Calculated properties

compound	symmetry	system	functional	result
K2PtCl6(100)/ZnWO4(010) stack	-	-	r²SCAN+rVV10	work per unit area to separate the interface into two free surfaces 0.295 J m⁻²; shortest interatomic distance across the interface 2.58 Å; interface dipole potential step ΔV -0.937 eV
Nb$_{3}$Ru$_{3}$Ge$_{2}$Si	P31m	-	r²SCAN	shear modulus 104 GPa; E-modulus 271 GPa; negative ratio of transverse to axial strain 0.30; mass density 9.19 g/cm^3; bulk modulus 224 GPa; universal anisotropic index 0.17
LiAlMo2O8	P-1	-	GW (G₀W₀@r²SCAN)	calculated minimum direct energy gap 6.29 eV; quasiparticle residue at the top of the valence band 0.76; quasiparticle weight at the conduction band minimum 0.79; calculated E$_{g}$ (with SOC) 6.26 eV; calculated minimum direct band gap with spin-orbit coupling 6.29 eV
ferroelectric orthorhombic HfO$_{2}$	-	H interstitial next to a substitutional Si impurity at the Hf site	HSE	pair binding energy (isolated defects minus complex) for Fermi level at the host's own trapped hole's level 0.15 eV; pair binding energy (isolated defects minus complex) for Fermi energy at mid-gap 0.82 eV; pair binding energy (isolated defects minus complex) for Fermi energy at the conduction band edge -0.55 eV; pair binding energy (isolated defects minus complex) for neutral defects 1.40 eV
Sr2FeHfO6	P4/mmm	-	HSE	calculated bandgap E$_{g}$ for a single spin orientation 2.22 eV
AgGaSeS	Cc	(1 1 0) face, terminated by Ag over Se, from the bulk band edges	HSE	CBM depth below vacuum 4.01 eV
Mg$_{2}$CoZn$_{2}$Cu	C2/m	-	HSE	E$_{form}$ 0.01 eV/atom
AlCrF$_{6}$	R$\bar{3}$	(01$\bar{1}$2) face, terminated by F over 2 F, from the bulk band edges	HSE	CBM depth below vacuum 5.43 eV